First-principles data

r2SCAN gives KO₁₂P₄Pr (P2₁) (remark: signs depend on the cell's orientation) a piezoelectric strain coefficient (d14) of -3.8 pC/N, a piezoelectric strain coefficient (d16) of 0.6 pC/N, a piezoelectric strain coefficient (d21) of -1.9 pC/N, a piezoelectric strain coefficient (d22) of -4.4 pC/N, a piezoelectric strain coefficient (d23) of 2.3 pC/N and a piezoelectric strain coefficient (d25) of -3.5 pC/N.
r2SCAN+rVV10 and r2SCAN predicts that SeS (selenium monosulfide) (P1) (remark: signs depend on the cell's orientation) has a piezoelectric strain coefficient (d11) of -76.1 pC/N, a piezoelectric strain coefficient (d12) of 61.3 pC/N, a piezoelectric strain coefficient (d13) of 3.6 pC/N, a piezoelectric strain coefficient (d14) of 51.2 pC/N, a piezoelectric strain coefficient (d15) of 3.0 pC/N and a piezoelectric strain coefficient (d16) of -10.8 pC/N.